Calculated properties

[PBEsol+DMFT] tetragonal rutile vanadium dioxide (VO2), strained +2.25% in shear between [110] and [001]: Sommerfeld parameter γ = 21.417 mJ/(mol K²)